Calculated properties

At the r2SCAN meta-GGA level, Ir2FeSn [I4/mmm] shows a volume of the unit cell of 121.6 Å³ and a number of formula units Z of 2.